DFT results

Formula, Symmetry, Case, Theory, Remark, Result
Ba2CaUO6, "C2/m, monoclinic", "point defect Li_Ca, in the growth environment that most promotes this defect", r2SCAN with HSE06 band edges, -, defect formation energy E^f for a mid-gap Fermi level 0.33 eV
BaMgO2, "P3_121, trigonal", -, r²SCAN, -, bulk modulus 86 GPa
Sc3ZrSn2, "P-4m2, tetragonal", -, r²SCAN, -, number of electrons in occupied 3d states per Sc atom 1.8; band center ε_3d − EF of occupied Sc states -1.42 eV; number of electrons in occupied 4d states per Zr atom 3.3; band center ε_4d − EF of occupied Zr states -1.41 eV; number of electrons in occupied 5s states per Sn atom 1.4; band center ε_5s − EF of occupied Sn states -7.62 eV
AlSiP, P3m1, at 600 K, r²SCAN, -, median mean free path of heat carriers 85 nm; median group velocity of heat-carrying phonons 4.4 km/s; median phonon lifetime (heat-carrying modes) 19 ps
Sr4BiP2, "I-42d, tetragonal", -, r2SCAN+rVV10, -, 400–700 nm absorption cross section per volume of a sphere in water in the small-particle limit 5.2 μm²/μm³; 700–1350 nm absorption cross section per volume of a sphere in water in the small-particle limit 12 μm²/μm³
Mg2B2O5 (magnesium pyroborate), "P-1, triclinic", calculated at 300 K, r²SCAN, -, phonon frequency at 50% of cumulative κ_lat (grain size 100 nm) 133 cm^-1; phonon frequency at 90% of cumulative κ_lat (grain size 100 nm) 295 cm^-1
Y2MgIn3, "Fmmm, orthorhombic", -, r²SCAN, "metallic, and in good metals electrons carry most of the heat", B/G 1.47; P-wave velocity VP 4.42 km/s; shear sound velocity 2.64 km/s; mean sound velocity vm 2.92 km/s; Debye temperature (ΘD) 297 K; minimum lattice contribution to the thermal conductivity 0.63 W m⁻¹ K⁻¹
"film of LaPt2(111) on PtCoO2(01-12), coincidence cell 2", -, -, r2SCAN+rVV10, -, work of separation W_sep 2.64 J/m²; shortest distance across the interface 2.09 Å; work function of LaPt2 minus that of PtCoO2 -1.15 eV
ScZr2Au, "Immm, orthorhombic", -, r²SCAN, -, "relative change in magnetic moment per unit volumetric strain, (dM/M)/(dV/V) 7.29; bulk modulus of elasticity 93.4 GPa"
SrMnF5, C2/c, -, r2SCAN with spin–orbit coupling, -, MAE per unit volume 0.58 MJ/m³; MCA energy 0.36 meV per magnetic atom
BiF5 (bismuth pentafluoride), "I4/m, tetragonal", "(110) surface, terminated by F over F and BiF", r2SCAN+rVV10, -, directionally averaged tensile surface stress -0.1 N/m
HfTi2Al, "P4/mmm, tetragonal", -, r²SCAN, -, bulk modulus 105 GPa